First-principles data

half-Heusler yttrium platinum antimonide was studied in the RPA on a second structure type (on r2SCAN's orbitals), where its RPA relative energy of the PbFCl-type structure equals 231 meV per atom and its absolute RPA energy difference relative to the PbFCl-type structure equals 231 meV per atom.